DFT-r2SCAN gives a neutral P vacancy in Ag2CuPS4 [I-4] (P-rich) a formation energy without structural relaxation of 5.34 eV and a net moment change of 1 μ_B.
DFT-r2SCAN predicts that a neutral lutetium vacancy defect (Vac(Lu)) in LuCuO3 [Pnma] (Lu-rich) has a formation energy without structural relaxation of 14.87 eV and a net moment change of 1 μ_B.
DFT-r2SCAN gives a neutral carbon vacancy defect (Vac(C)) in Zr4Al3C6 [P6_3/mmc] (site 2a at 0 0 0, C-rich) a formation energy without structural relaxation of 2.31 eV and a net moment change of 0.0 μ_B.
DFT-r2SCAN gives a neutral vanadium vacancy defect (Va(V)) in C15 TaV2 [Fd-3m] (V-rich) a formation energy without structural relaxation of 3.11 eV and a net moment change of 0.0 μ_B.
DFT-r2SCAN gives a neutral Re vacancy in Gd2ReO5 [P4/n] (site 2c at 0.25 0.25 0.54, Re-rich) a formation energy without structural relaxation of 9.99 eV and a net moment change of 1 μ_B.
r²SCAN+rVV10 gives a neutral mercury vacancy defect (Vac(Hg)) in Ag2HgSiSe4 [I-42m] (Hg-rich) a formation energy without structural relaxation of 1.91 eV.